crystal	symmetry	functional	highest plasma frequency of any direction [eV]
Ag$_3$Au$_2$	No. 139	r²SCAN+rVV10	8.66